Within DFT-PBEsol, the (110) surface of C54 TiGe2 [Fddd] (6.5 Å film) is found to have a surface energy γ of 1.5 J m⁻². The point defect Al<sub>In</sub> (site 2 of 2) in orthorhombic ordered In<sub>0.5</sub>Ga<sub>0.5</sub>Sb [Pmn2<sub>1</sub>, orthorhombic] (1/8 substitution) was studied in r2SCAN50, where its theoretical maximum bandgap in the neighbourhood of the Fermi energy equals 2.884 eV and its theoretical electronic gap between occupied and empty levels equals 2.884 eV. In the lab, undoped In0.5Ga0.5Sb (alloy, F-43m) shows a band gap of 0.43 eV. BaScF5 [Immm] was studied in DFT (r2SCAN), where its energy above the convex hull equals 84 meV atom⁻¹, its cohesive energy (E<sub>coh</sub>) equals 5.69 eV per atom and its ρ equals 3.39 g/cm³. PbRhTeO6 [P-31c] was studied in DFT (r2SCAN), where its Curie–Weiss θ equals 109 K.